Simulation summary

According to MACE-MPA-0 (machine-learned potential), Be<sub>2</sub>HgZnSe<sub>4</sub> (Cm) has a unit-cell volume of 352.7 Å³, a number of formula units Z of 2 and a volume per atom of 22.05 Å³.
According to rVV10, Ge2Al2O5 (P-3m1) has a volume of the conventional unit cell of 103.0 Å³ and a number of atoms in the cell of 9.
According to r²SCAN+rVV10, CoPt<sub>3</sub>Ni<sub>2</sub> (C2/m) has a unit-cell volume (12 atoms) of 157.0 Å³ and a volume per atom of 13.08 Å³.
At the r2SCAN level, Pt<sub>2</sub>Ni<sub>3</sub>B<sub>2</sub> (C2/m) shows a volume of the unit cell of 146.8 Å³ and a number of atoms in the cell of 14.
At the SevenNet-0 (machine-learned potential) level, TiZrO4 (P21/c) shows a conventional cell volume of 143.8 Å³ and a number of formula units Z of 2.
At the MS1 level, Ti<sub>3</sub>C (Immm) shows a cell volume (Z = 2) of 117.2 Å³.
At the MACE-MPA-0+D3(BJ) (machine-learned potential) level, β-InSe shows a conventional cell volume of 242.8 Å³, a number of formula units Z of 4 and a volume per atom of 30.35 Å³.
According to PBEsol, Pt<sub>3</sub>Ag<sub>2</sub> (P-3m1) has a unit cell volume of 77.60 Å³ and a number of atoms in the cell of 5.
According to vdW-DF-C09, ordered PbTi<sub>0.5</sub>Zr<sub>0.5</sub>O<sub>3</sub> (P4mm) has a conventional cell volume (10 atoms) of 134.1 Å³ and a volume per atom of 13.41 Å³.
At the r2SCAN level, Sr<sub>2</sub>Rh<sub>5</sub>B<sub>4</sub> (Fmmm) shows a unit cell volume (Z = 4) of 628.3 Å³ and a volume per atom of 14.28 Å³.
At the r2SCAN level, Nb15In (Pm-3m) shows a volume of the unit cell (16 atoms) of 291.1 Å³.
According to MACE-MPA-0 (machine-learned potential), WB4 (Immm) has a unit-cell volume (10 atoms) of 86.43 Å³.